Calculated properties

According to r2SCAN meta-GGA, Mg₃Pd₂Sn (P4/mmm) has a ħω_p of 6.95 eV, a √⟨v_F²⟩ of 9.99 ×10⁵ m/s, a resistivity–mean free path product (ρλ) of 11.5 ×10⁻¹⁶ Ω m², a min. plasma freq. of 6.45 eV, a max. plasma freq. of 7.19 eV and a ρλ product along the best axis of 10.6 ×10⁻¹⁶ Ω m².

According to r2SCAN meta-GGA, Ti₂Pd₃Ag (P4mm) has a ΔHf of -0.51 eV atom⁻¹.

At the HSE06 + spin-orbit coupling level, free holes in Ba₂TiSe₄ (P2₁/m) shows a maximum PF/τ at room temperature of 16 ×10¹⁰ W/(m K² s), a maximum PF/τ at 600 K of 26 ×10¹⁰ W/(m K² s) and a maximum PF/τ at 900 K of 29 ×10¹⁰ W/(m K² s).

According to PET-OMAD-S (machine-learned potential), Ga2AlP2As (Cm) has a Debye temperature (elastic) of 386.3 K.

According to r2SCAN+U, Mn₃GeO₄ (Pmn2₁) has a ΔHf of -1.69 eV atom⁻¹.

At the r2SCAN meta-GGA level, Y₂Pt₄GaAl (P-3m1) shows a ΔHf of -1.20 eV atom⁻¹.

At the r2SCAN+rVV10 level, Rb₂MgU₂Te₆ (C2/m) shows a magnitude of the Mg quadrupole coupling constant of 0.736 MHz and a maximum magnesium nuclear quadrupole resonance (NQR) frequency of 0.197 MHz.

According to r2SCAN+rVV10, RbOH·3H₂O (P2₁/c) has an electron effective mass of 0.50 m₀.

At the r2SCAN+rVV10 level, BaSr₃Cu₂ (C2/m) shows a net magnetization of 0.05 Bohr magnetons per atom.

According to DFT (PBEsol), ScGaAlN₃ (Imm2) (-1.5% uniaxial strain along [010]) has a lowest optical phonon frequency at Γ (imaginary shown as negative) of 154.4 1/cm, a lattice thermal conductivity (κxx + κyy + κzz)/3 at room temperature of 8.998 W/mK and a directionally averaged lattice thermal conductivity at room temperature without isotope scattering of 9.018 W/mK.

At the r2SCAN meta-GGA level, TaVAl₂ (I4/mmm) shows a magnitude of the V quadrupole coupling constant of 5.96 MHz, a maximum vanadium nuclear quadrupole resonance (NQR) frequency of 1.28 MHz, a Vzz at the Al nucleus of -2.36 ×10²¹ V/m², an Al quadrupolar asymmetry parameter ηQ of 0.00, a magnitude of the Al quadrupole coupling constant of 8.37 MHz and a maximum aluminum nuclear quadrupole resonance (NQR) frequency of 2.51 MHz.

According to r2SCAN+rVV10, potassium hexaiodotellurate(IV) (P2₁/c) has a Vzz at the K nucleus of -0.46 ×10²¹ V/m², a K quadrupolar asymmetry parameter ηQ of 0.15, a magnitude of the K quadrupole coupling constant of 0.674 MHz, a maximum potassium nuclear quadrupole resonance (NQR) frequency of 0.338 MHz, a Vzz at the Te nucleus of 1.94 ×10²¹ V/m² and a Te quadrupolar asymmetry parameter ηQ of 0.69.

At the r2SCAN meta-GGA level, Bi₂P₃N₇ (P-42₁m) shows a ΔHf of -0.24 eV atom⁻¹.

According to r2SCAN+rVV10, K₃Ho₃PaS₈ (R-3m) (remark: 4f levels left out) has an energy above the convex hull of 21 meV per atom, a D_calc of 4.49 g/cm³, a M_tot (excl. 4f) of 0.00 μB per formula unit and a spin-orbit-corrected formation energy per atom of -2.120 eV atom⁻¹.

At the r2SCAN+rVV10 level, Ca₄RhCuZn₂ (P-6m2) shows a volume per atom of 27.6 Å³/atom.

At the r2SCAN meta-GGA level, VMoNiIr (Pmmm) shows an optical dielectric constant (real part, 633 nm) of 1.2 and an imaginary part of the dielectric function at 633 nm of 43.